Computed values

GeNbOI2Cl2F in P1 by r²SCAN+D4 -> mean atomic volume 27 Å^3/atom
Al5Mn in P-62m, +1.5% biaxial strain in the (0001) plane by LDA -> mean atomic volume 14 Å^3/atom
Br2ClI3Rb2Zr in Cm by HSE06 -> mean atomic volume 41 Å^3/atom
C10H21NO7 in P21 by r²SCAN+rVV10 -> mean atomic volume 8 Å^3/atom
Bi2Pb2Po5 in P-3m1 by r²SCAN+rVV10 -> mean atomic volume 37 Å^3/atom
CoPdS2 in P-6m2 by PBEsol -> mean atomic volume 15 Å^3/atom
CsI4K2Rb in P2/m by r2SCAN -> mean atomic volume 50 Å^3/atom
ReSe3TeW in Pmn21 by rev-vdW-DF2 -> mean atomic volume 22 Å^3/atom